Computed values

In2Te [P-3m1, no. 164] by hybrid DFT (HSE06) => lowest optical phonon at the zone centre (negative if imaginary) 67.46 cm⁻¹
ordered GaP0.8As0.2 [I-4, no. 82] by GFN1-xTB (tight binding) => lowest optical phonon at the zone centre (negative if imaginary) 89.54 cm⁻¹
Co4Ti3Al [Im-3m, no. 229] by DFT (PBEsol) => lowest optical phonon at the zone centre (negative if imaginary) 145.0 cm⁻¹
SrSiF6 (strontium hexafluorosilicate) [Fm-3m, no. 225] by DFT (PBEsol) => lowest optical phonon at the zone centre (negative if imaginary) -27.70 cm⁻¹, mean electronic relative permittivity 1.805, long-wavelength refractive index (mean over directions) 1.343, birefringence (extraordinary less ordinary index) 0.000
Mg4Pt2PdAu [R-3m, no. 166] by EAM (force field) => lowest optical phonon at the zone centre (negative if imaginary) 65.56 cm⁻¹
Ba2GeO4 (barium orthogermanate) [Fddd, no. 70] by hybrid DFT (HSE06) => lowest optical phonon at the zone centre (negative if imaginary) 46.67 cm⁻¹
Cu3P [Pm-3m] by DFT (r2SCAN) => lowest optical phonon at the zone centre (negative if imaginary) -107.7 cm⁻¹
AgCuF6 [R-3, no. 148], biaxially strained by +2.4% in the (11-20) plane by hybrid DFT (HSE06) => lowest optical phonon at the zone centre (negative if imaginary) 102.3 cm⁻¹